Rh6VO4(PO4)5 (Imm2)
functional: r2SCAN meta-GGA
Fröhlich α_h: 1.45
Fröhlich polaron binding energy for holes: 126.0 meV
mean longitudinal optical phonon energy ħω_LO: 86 meV
optical dielectric constant entering the Fröhlich polaron model: 5.16
static dielectric constant ε_0 in the Fröhlich polaron model: 7.5